DFT results

amorphous tantalum-oxygen (28.6 at.% Ta and 71.4 at.% O), As replacing Ta (As(Ta)), site-averaged; HSE06 (remark: this method failed its lab check; a learned potential made the glass); effective correlation energy U (charge -1): -1.64 eV
amorphous zinc-tin-oxygen (20 at.% Zn, 20 at.% Sn and 60 at.% O), C replacing O (C(O)), site-averaged; HSE06 (remark: this method failed its lab check; a learned potential made the glass); effective correlation energy U (charge -1): -0.32 eV